First-principles data

Task: estimate the r2SCAN result for BaAg (Pnma).
Answer: states at the Fermi level 0.66 per eV per atom

Task: estimate the r2SCAN result for Ag₂Sn₂Bi (P4/mbm).
Answer: states at the Fermi level 0.47 per eV per atom

Task: estimate the r2SCAN result for CaMnPtGe2 (I-4m2).
Answer: states at the Fermi level 0.31 per eV per atom

Q: What does r2SCAN give for Sc₂Fe₂Ga₂C (C2/m)?
A: The states at the Fermi level is 0.40 per eV per atom.

Q: What does r2SCAN give for Hf₁₀VSb₅ (I422)?
A: The states at the Fermi level is 0.66 per eV per atom.

Task: estimate the r2SCAN result for Mg₃ZrRh₄ (R3̄m).
Answer: states at the Fermi level 0.40 per eV per atom

Task: estimate the r2SCAN result for BaEu (P4/nmm).
Answer: states at the Fermi level 0.83 per eV per atom

Q: What does r2SCAN give for Sc₄Rh₃ (R3̄m)?
A: The states at the Fermi level is 0.60 per eV per atom.